Computed values

| Crystal | Space group | Theory | Electron drift velocity reduction from E$_{peak}$ to 2E_peak [%] | Peak electron drift velocity [10⁷ cm/s] | E-field to attain 90% of max. electron velocity [kV/cm] | μ$_{e}$ along the field (Monte Carlo) [cm2/V·s] | Average carrier energy for electrons under a 100 kV/cm applied field [eV] | Average electron transit velocity for the first 50 nm traveled in a 100 kV/cm field [10⁷ cm/s] |
|---|---|---|---|---|---|---|---|---|
| InAsSe | Pnma | ensemble Monte Carlo (on r²SCAN's valleys corrected by HSE06) | 20 | 1.13 | 21 | 670 | 0.574 | 2.20 |